rhodium arsenide Rh3As2 in P-3m1, No. 164 by DFT-PBEsol → unit cell volume (5 atoms) 76.49 Å³
F1 Mn1 O3 Sb1 in Cc, No. 9 by r2SCAN+U → cell volume V 290.6 Å³, number of atoms in the cell 24
Co-Ni-Cu compound Co2NiCu2 in I4mm, No. 107 by EAM (force field) → volume of the conventional unit cell (10 atoms) 113.3 Å³
Hf3 S4 Se2 in P31m, No. 157 by vdW-DF3-opt1 → cell volume V (9 atoms) 204.1 Å³
orthorhombic molybdenum monoboride by DFT-PBEsol → volume of the unit cell (8 atoms) 81.27 Å³
B1 Ga1 N2 in P-4m2, No. 115 by DFT (r2SCAN) → cell volume 33.70 Å³, number of formula units Z 1
CsAgZnSe2 in I-4m2 by PET-MAD-S 1.6 (machine-learned potential) → cell volume V 271.8 Å³, number of formula units Z 2, volume per atom 27.18 Å³
BiAsO4 (bismuth(III) arsenate) in I41/amd, No. 141 by DFT (r2SCAN) → cell volume 341.8 Å³, number of formula units Z 4